Computed values

Task: estimate the r²SCAN result for CaZn5 (P6/mmm).
Answer: mean linear expansion coefficient α at 100 K 15.9 ×10⁻⁶ K⁻¹, mean linear expansion coefficient α at 200 K 20.0 ×10⁻⁶ K⁻¹, mean linear expansion coefficient α at room temperature 21.0 ×10⁻⁶ K⁻¹, mean linear expansion coefficient α at 400 K 22.0 ×10⁻⁶ K⁻¹, mean linear expansion coefficient α at 500 K 22.0 ×10⁻⁶ K⁻¹ and mean linear expansion coefficient α at 700 K 22.0 ×10⁻⁶ K⁻¹

Q: What does r²SCAN give for CaZrCu4Al2 (P-6m2)?
A: The average QTAIM charge of Ca is 1.36 e, the average QTAIM charge of Zr is 1.51 e, the average QTAIM charge of Cu is -1.25 e and the average QTAIM charge of Al is 1.07 e.

Task: estimate the r2SCAN+rVV10 result for K3LaU2Se6 (C2/m).
Answer: distance to the convex hull 1 meV per atom, E_coh 4.72 eV per atom, ρ_calc 5.41 g cm⁻³ and spin-orbit-corrected formation energy per atom -1.766 eV per atom

Q: What does r²SCAN give for PtNi2Si4 (R-3m)?
A: The cell parameter a is 3.667 angstrom, the lattice parameter c is 24.44 angstrom, the ρ_calc is 7.436 g cm⁻³, the average nearest-neighbor distance is 2.339 angstrom and the shortest interatomic distance is 2.274 angstrom.